According to r2SCAN+rVV10, Cr3Si-type PtTi<sub>3</sub> has a unit cell volume of 126.4 Å³ and a number of formula units Z of 2.
At the r2SCAN meta-GGA level, CuAu-ordered AlGaAs<sub>2</sub> in P-4m2, No. 115 shows a unit cell volume of 91.33 Å³ and a number of atoms in the cell of 4.